TiPd8 [I4/mmm, tetragonal] / DFT (r2SCAN) / maximum ρλ over the transport axes: 9.91 ×10⁻¹⁶ Ω m²
Sc2Ti2N3 [C2/m, monoclinic] / DFT (r2SCAN) / maximum ρλ over the transport axes: 31.2 ×10⁻¹⁶ Ω m²
CuAgSn4 [C2/c] / DFT (r2SCAN) / maximum ρλ over the transport axes: 24.9 ×10⁻¹⁶ Ω m²
Mg8Pt2In [C2/m, monoclinic] / DFT (r2SCAN) / maximum ρλ over the transport axes: 20.2 ×10⁻¹⁶ Ω m²
ZrSi [Pnma, orthorhombic] / DFT (r2SCAN) / maximum ρλ over the transport axes: 43.3 ×10⁻¹⁶ Ω m²
Pt2Te [C2/m, monoclinic] / DFT (r2SCAN) / maximum ρλ over the transport axes: 15.7 ×10⁻¹⁶ Ω m²
CaHfSb2 [R3m, rhombohedral] / r²SCAN+rVV10 / maximum ρλ over the transport axes: 47.4 ×10⁻¹⁶ Ω m²
AuSc4Se2S [P2/m, monoclinic] / DFT (r2SCAN) / maximum ρλ over the transport axes: 28.1 ×10⁻¹⁶ Ω m²